Q: What does GGA-PBEsol give for pyrochlore Gd₂Mo₂O₇?
A: The unit-cell volume is 1090 Å³ and the number of atoms in the cell is 88.

Task: estimate the r²SCAN result for K3SbO4 [P2/c].
Answer: unit-cell volume 259.0 Å³ and number of atoms in the cell 16

Task: estimate the GGA-PBEsol result for SrCaPd2Au8 [Imm2].
Answer: unit-cell volume 476.6 Å³ and number of formula units Z 2

Task: estimate the LDA result for diniobium carbide (Nb₂C) [Pnma].
Answer: unit-cell volume 162.5 Å³, number of atoms in the cell 12 and volume per atom 13.54 Å³

Task: estimate the rSCAN result for ellisite (Tl3AsS3) [R3m].
Answer: unit-cell volume (hexagonal axes) 580.0 Å³ and number of atoms in the cell 21

Task: estimate the BLYP result for MnFeNiGa [F4̄3m].
Answer: unit-cell volume (16 atoms) 199.4 Å³ and volume per atom 12.46 Å³

Task: estimate the r²SCAN+U result for sodium ferrite (NaFeO₂) [C2/c].
Answer: unit-cell volume (Z = 4) 166.7 Å³ and volume per atom 10.42 Å³

Q: What does r²SCAN+rVV10 give for ThZrBr₈ [C2]?
A: The unit-cell volume (Z = 2) is 689.2 Å³.

Q: What does PET-OMat-S (machine-learned potential) give for Pd₄Cu₅Sn₃ [P3m1]?
A: The unit-cell volume (Z = 1) is 185.4 Å³.

Q: What does GGA-PBEsol give for half-Heusler NiZnSb?
A: The unit-cell volume (12 atoms) is 200.0 Å³.

Q: What does GGA-PBEsol give for In3Ga2As4Sb [R3m]?
A: The unit-cell volume (hexagonal axes) is 815.2 Å³, the number of formula units Z is 3 and the volume per atom is 27.17 Å³.

Task: estimate the PET-MAD-S 1.6+D3(BJ) (machine-learned potential) result for Fr₄ZnP₂ [R3̄m].
Answer: unit-cell volume (hexagonal axes, 21 atoms) 901.1 Å³

Q: What does r²SCAN+U+rVV10 give for Ni₂Ge(BO₃)₂ [R3̄]?
A: The unit-cell volume (hexagonal axes, Z = 3) is 333.6 Å³.

Q: What does optB86b-vdW give for spinel LiTi2O4 [Fd-3m]?
A: The unit-cell volume is 589.7 Å³ and the number of atoms in the cell is 56.

Q: What does GGA-PBEsol give for ordered Cd₀.₅Hg₀.₅Se [P3m1]?
A: The unit-cell volume is 114.4 Å³, the number of atoms in the cell is 4 and the volume per atom is 28.60 Å³.

Q: What does r²SCAN give for Sm₄GaSbS₉ [Aea2]?
A: The unit-cell volume (120 atoms) is 2765 Å³.